First-principles data

compound & space group & case & functional & remark & result & experimental value \\
\hline
Sr24Ca7PtO32 & Amm2 & - & PBE0 & - & density 4.90 g/cm³; energy above competing phases 66 meV/atom & - \\
V5NbC2N4 & Amm2 & - & HSE06 & doubtful: it includes the strain energy of another functional's geometry & energy of formation -0.77 eV per atom & - \\
Sc6CO2N3 & C2/m & - & r²SCAN & - & reflectance (450 nm) 25 %; reflectance (550 nm) 23 %; reflectance (633 nm) 18 %; reflectance (650 nm) 17 % & - \\
Ca2PtO4 & Cmmm & - & MACE-MPA-0 (machine-learned potential) & - & volume 14.6 Å³ per atom & - \\
C14H12Ag2N2O4 & C2/c & - & r²SCAN+rVV10 shifted to the HSE06 gap & - & onset of direct absorption at 1 per μm 4.06 eV; theoretical onset above band gap 0.81 eV; onset of direct absorption at 10 per μm 4.29 eV; direct absorption at 589 nm 0.00 per μm; efficiency of an ideal solar cell 0.5 μm thick by direct absorption 0.8 % & - \\
HfSbS & C2/m & - & r²SCAN & - & mean Bader basin volume (Hf) 14.1 Å³; mean Bader basin volume (Sb) 31.1 Å³; mean Bader basin volume (S) 25.6 Å³ & - \\
Sr2Pt3AgSn4 & P-4m2 & - & r²SCAN & - & density 9.46 g/cm³ & - \\
SrCaNi & P21/m & - & r²SCAN+rVV10 & - & quadrupole coupling size (Ca) 2.34 MHz; highest NQR line (Ca) 0.459 MHz; field gradient Vzz (Ni) -1.22 ×10²¹ V/m²; field gradient's asymmetry (Ni) 0.96; quadrupole coupling size (Ni) 4.77 MHz; highest NQR line (Ni) 2.73 MHz & - \\
LaMnIrGe2 & I-4m2 & - & r²SCAN & - & plasma frequency 2.12 eV; rms Fermi velocity 2.82 ×10⁵ m/s; resistivity times mean free path 34.0 ×10⁻¹⁶ Ω m²; lowest plasma frequency 2.03 eV; highest plasma frequency 2.17 eV; resistivity times mean free path along best axis 33.4 ×10⁻¹⁶ Ω m² & - \\
FePd6Pt & P4/mmm & - & r²SCAN & - & site moments (Fe) 3.59 μB; site moments (Pt) 0.27 μB & - \\
BaSi(PO4)2 & R-3m & - & r²SCAN shifted to the HSE06 gap & - & refractive index at 589 nm (across c) 1.64; refractive index at 589 nm (along c) 1.62 & - \\
C16H18ClNO & P-1 & - & r²SCAN+rVV10 & - & mean Bader basin volume (C) 9.0 Å³; mean Bader basin volume (H) 6.7 Å³; mean Bader basin volume (O) 20.0 Å³; mean Bader basin volume (N) 11.2 Å³; mean Bader basin volume (Cl) 29.4 Å³ & - \\
V2Fe & P-3m1 & - & HSE06 & - & lowest optical phonon at the zone centre (negative if imaginary) 261.6 cm⁻¹ & - \\
MgZrFe4 & F-43m & - & r²SCAN & - & largest atomic moment 2.50 μB; magnetisation 1.07 T; size of the spin polarisation at Fermi level 70 %; lead of parallel spins over the best other order 65.5 meV per magnetic atom & - \\
LaY3N4 & P2/c & - & r²SCAN & - & mean electron mass 0.25 electron masses & - \\
ScAu8Zn4 & I4/mmm & - & r²SCAN & - & quadrupole coupling size (Zn) 8.06 MHz; highest NQR line (Zn) 2.33 MHz & - \\
BaMg2Ag2Sn2 & R-3m & - & r²SCAN & - & unscreened plasma energy of free electrons 3.55 eV; least unscreened plasma energy over polarisations 2.71 eV; lowest plasmon 10.83 eV; sunlight absorbed by an opaque piece 53 %; daylight through a 10 nm film 24 %; width of hyperbolic range 0.00 eV & - \\
NaCr(SeO4)2 & C2/m & - & r²SCAN & - & volume 13.0 Å³ per atom & - \\
Ag2W2O7 & P-1 & interstitial H & r²SCAN with HSE06 band edges & - & transition level above valence band (+1/-1) 2.18 eV; transition level below conduction band (+1/-1) 0.68 eV & - \\
SrCd3Ga2 & P6/mmm & - & PET-OMat-S (machine-learned potential) & doubtful: it relaxed to a cell whose proportions differ from the given one's by over 8% & energy of formation -0.18 eV per atom & - \\
2H-molybdenum(IV) selenide & P63/mmc & Se_Mo center & HSE06 & further charges may be stable; The perfect crystal gains by a distortion that a defect or a carrier set off in another calculation, so it is probably unstable at 0 K, and these numbers are for the undistorted form & transition level above valence band (0/-1) 0.76 eV; transition level below conduction band (0/-1) 0.72 eV & - \\
SrMnRuGe2 & I-4m2 & - & r²SCAN & - & colour CIELAB (L*) 73; colour CIELAB (a*) -1; colour CIELAB (b*) 1; colour CIELAB (C*) 1 & - \\
Y6MnSi2S14 & P3 & (10-10) surface, ending in S over S and Y, from the bulk band edges & r²SCAN & - & surface electron affinity 3.87 eV & - \\
PbBPO5 & P3121 & (10-10) surface & r²SCAN & - & surface ionization energy 7.56 eV & - \\
Li3Ce2TiSe6 & C2/m & - & r²SCAN & - & energy above hull 41 meV/atom; cohesive energy 4.43 eV/atom; density 4.78 g/cm³ & - \\
InP & F-43m & Ti migration by the interstitial mechanism, zinc-blende, charge +2, unpaired electrons: 2 & r²SCAN & - & migration barrier (in all three dimensions) 1.15 eV & - \\
YZrIn2 & Cmmm & - & r²SCAN & - & resistivity times mean free path along worst axis 25.3 ×10⁻¹⁶ Ω m² & - \\
La5Mg4Ag4 & I4/m & - & r²SCAN & - & nearest neighbours (Mg–Ag) 2.77 Å; nearest neighbours (La–Ag) 3.10 Å & - \\
Cs2CuCl4 & Pnma & - & r²SCAN+U+rVV10 & - & field gradient Vzz (Cu) -17.0 ×10²¹ V/m²; field gradient's asymmetry (Cu) 0.10; quadrupole coupling size (Cu) 90.6 MHz; highest NQR line (Cu) 45.4 MHz & - \\
BaCaCrF7 & P2/c & - & r²SCAN+U & - & vibrational free energy (50 K) 49 meV/atom; vibrational free energy (100 K) 47 meV/atom; vibrational free energy (200 K) 34 meV/atom; vibrational free energy (298 K) 12 meV/atom; vibrational free energy (600 K) -94 meV/atom; vibrational free energy (1000 K) -292 meV/atom & - \\
CsTiSeS2(100) surface & P-1 & t_film = 16.1 Å & GAM & - & surface electron affinity 3.96 eV & - \\
BaO & P63/mmc & - & r²SCAN & - & electron mass (in the ab plane) 0.63 m_e; electron mass (along c) 0.67 m_e & BaO (phase not stated): electron mass 0.59 m_e (600 K, Hall mobility) \\